{"compound": "VO2", "space_group": "Pnma", "method": "GGA-PBE", "volume of the unit cell (12 atoms) [Å³]": 192.7}
{"compound": "trigonal Pb7SiC4", "space_group": "P3m1", "method": "SCAN+rVV10", "volume of the conventional unit cell [Å³]": 284.3, "number of atoms in the cell": 12, "volume per atom [Å³]": 23.69}
{"compound": "monoclinic ZrO2", "space_group": "C2/m", "method": "DFT-LDA", "unit cell volume [Å³]": 347.1, "number of formula units Z": 8}
{"compound": "tetragonal BaIr2GaB", "space_group": "I4mm", "method": "r²SCAN", "cell volume [Å³]": 199.8, "number of formula units Z": 2}
{"compound": "ZrVC2", "space_group": "P63/mmc", "method": "r²SCAN", "unit cell volume [Å³]": 87.04, "number of formula units Z": 2}
{"compound": "CsNO2", "space_group": "P3121", "method": "TPSS", "unit cell volume [Å³]": 263.0, "number of formula units Z": 3, "volume per atom [Å³]": 21.91}
{"compound": "AuUS", "space_group": "P4/nmm", "method": "GGA-PBE", "volume of the unit cell (6 atoms) [Å³]": 125.8, "volume per atom [Å³]": 20.97}
{"compound": "monoclinic SbBiN2O", "space_group": "Cc", "method": "DFT-LDA", "unit-cell volume [Å³]": 310.8, "number of formula units Z": 4, "volume per atom [Å³]": 15.54}
{"compound": "rhombohedral K2PbGeBr6", "space_group": "R3", "method": "r2SCAN+rVV10", "cell volume V (hexagonal axes, 30 atoms) [Å³]": 1036, "volume per atom [Å³]": 34.52}
{"compound": "tetragonal BaAc5Sb2Te3S", "space_group": "P4/mmm", "method": "r2SCAN+rVV10", "cell volume [Å³]": 443.3, "number of atoms in the cell": 12}
{"compound": "rhombohedral NaLuS2", "space_group": "R-3m", "method": "PET-OMat-S (machine-learned potential)", "unit cell volume (hexagonal axes, Z = 3) [Å³]": 263.4}
{"compound": "monoclinic Fe3Te4", "space_group": "C2/m", "method": "GGA-PBEsol", "remark": "not the ground state", "volume of the conventional unit cell (14 atoms) [Å³]": 270.1}
{"compound": "rock-salt LuTe", "space_group": "Fm-3m", "method": "GGA-PBE", "cell volume V (8 atoms) [Å³]": 222.2}
{"compound": "hexagonal LaPdTe", "space_group": "P-6m2", "method": "r²SCAN", "conventional cell volume [Å³]": 76.72, "number of atoms in the cell": 3, "volume per atom [Å³]": 25.57}
{"compound": "monoclinic LiCaGaN2", "space_group": "P21/c", "method": "r2SCAN+rVV10", "volume of the unit cell [Å³]": 232.2, "number of formula units Z": 4, "volume per atom [Å³]": 11.61}
{"compound": "Pt2B", "space_group": "P63/mmc", "method": "MACE-MPA-0 (machine-learned potential)", "volume of the unit cell (Z = 2) [Å³]": 79.05, "volume per atom [Å³]": 13.18}